DFT results

Task: estimate the SevenNet-0 (machine-learned potential) result for Mg2CdZnO4 (space group P4/mmm).
Answer: unit-cell volume (8 atoms) 88.60 Å³ and volume per atom 11.08 Å³

Task: estimate the revPBE+D3(BJ) result for zinc blende CdSe (space group F-43m, cubic).
Answer: conventional cell volume 226.5 Å³ and number of formula units Z 4

Q: What does r2SCAN give for Mg2OsH6 (space group P-3m1, trigonal)?
A: The volume of the unit cell is 95.58 Å³ and the number of atoms in the cell is 9.

Q: What does r2SCAN give for CuAl2AsSe2 (space group F222, orthorhombic)?
A: The unit cell volume is 528.4 Å³ and the number of formula units Z is 4.

Task: estimate the PBEsol result for cubic perovskite MgTiO3.
Answer: unit cell volume (Z = 1) 54.96 Å³ and volume per atom 10.99 Å³

Q: What does PBEsol give for antifluorite Na2O?
A: The unit cell volume (12 atoms) is 169.0 Å³.

Q: What does SOGGA give for Ba2Au6SiGe (space group P4mm, tetragonal)?
A: The volume of the unit cell is 219.8 Å³, the number of atoms in the cell is 10 and the volume per atom is 21.98 Å³.

Q: What does MEAM (force field) give for VNi (space group P4/nmm, tetragonal)?
A: The cell volume V (4 atoms) is 50.21 Å³.

Q: What does PBE give for SmCo9NiAu3 (space group Fmm2, orthorhombic)?
A: The volume of the conventional unit cell (Z = 8) is 1599 Å³ and the volume per atom is 14.28 Å³.

Task: estimate the HISS result for Sn5S4Te (space group R-3m, rhombohedral).
Answer: cell volume V (hexagonal axes) 772.3 Å³ and number of atoms in the cell 30

Task: estimate the r2SCAN result for Hf4CuZn3 (space group P4/mmm, tetragonal).
Answer: unit-cell volume (8 atoms) 139.3 Å³

Q: What does HISS+SOC give for V3MoN4 (space group P-6m2)?
A: The conventional cell volume is 68.55 Å³, the number of atoms in the cell is 8 and the volume per atom is 8.568 Å³.

Task: estimate the r2SCAN result for La3V2N6 (space group I4/mmm, tetragonal).
Answer: cell volume V 304.3 Å³, number of formula units Z 2 and volume per atom 13.83 Å³

Q: What does MACE-MPA-0 (machine-learned potential) give for FeIrPdNi (space group Pmmm, orthorhombic)?
A: The volume of the unit cell (4 atoms) is 53.60 Å³ and the volume per atom is 13.40 Å³.

Q: What does r2SCAN give for Re4MnC2 (space group P-3m1)?
A: The unit cell volume (Z = 1) is 84.21 Å³ and the volume per atom is 12.03 Å³.

Task: estimate the PET-OMat-S (machine-learned potential) result for Mn6CoPtNi4 (space group Amm2, orthorhombic).
Answer: unit cell volume 306.0 Å³ and number of formula units Z 2

Q: What does r2SCAN give for Li3PaZr2Se6 (space group C2/m, monoclinic)?
A: The unit cell volume (Z = 2) is 514.1 Å³ and the volume per atom is 21.42 Å³.

Q: What does r2SCAN+U+rVV10 give for Mn2Ti3O8 (space group C2/m, monoclinic)?
A: The volume of the conventional unit cell is 292.5 Å³ and the number of formula units Z is 2.

Q: What does PBEsol give for Mg3ZnO4 (space group P-6m2, hexagonal)?
A: The unit cell volume is 88.97 Å³, the number of formula units Z is 1 and the volume per atom is 11.12 Å³.

Task: estimate the rVV10 result for C6H10ClNO2 (space group P-1).
Answer: volume of the unit cell (40 atoms) 359.8 Å³ and volume per atom 8.996 Å³

Q: What does PBE+D3(BJ) give for MgI2 (space group R-3m, rhombohedral)?
A: The cell volume V (hexagonal axes, 9 atoms) is 302.6 Å³.

Q: What does r2SCAN give for ZrGeO4 (space group R-3m, rhombohedral)?
A: The cell volume V (hexagonal axes, Z = 6) is 922.9 Å³.

Task: estimate the PBEsol result for Mg3Zn2CdS3Se3 (space group P31m, trigonal).
Answer: volume of the unit cell (12 atoms) 280.8 Å³

Q: What does r2SCAN give for MnAl31O47F (space group P1)?
A: The unit-cell volume (Z = 1) is 673.6 Å³.

Task: estimate the r2SCAN result for RbHfF5 (space group Cmce, orthorhombic).
Answer: unit cell volume 835.5 Å³ and number of formula units Z 8

Q: What does PBEsol give for MgZn4CdO6 (space group Cm, monoclinic)?
A: The cell volume V (24 atoms) is 300.1 Å³.

Task: estimate the rVV10 result for C12H8AuN5O3 (space group C2).
Answer: cell volume 657.1 Å³ and number of formula units Z 2

Q: What does PBEsol give for Ca2MgZn3 (space group R-3m)?
A: The cell volume (hexagonal axes) is 376.5 Å³ and the number of formula units Z is 3.

Task: estimate the r2SCAN+rVV10 result for Mg2Hg2SeTe3 (space group P-4m2).
Answer: unit cell volume 260.6 Å³, number of formula units Z 1 and volume per atom 32.57 Å³

Q: What does HSE06 give for K3ClBr2 (space group P-3m1, trigonal)?
A: The conventional cell volume (Z = 1) is 211.6 Å³.

Task: estimate the MACE-MPA-0 (machine-learned potential) result for PtNi5Ge2Si4 (space group Pm, monoclinic).
Answer: volume of the conventional unit cell (12 atoms) 151.6 Å³

Q: What does PW91 give for Ba2ZrPbO6 (space group P4/mmm, tetragonal)?
A: The volume of the unit cell is 158.5 Å³ and the number of formula units Z is 1.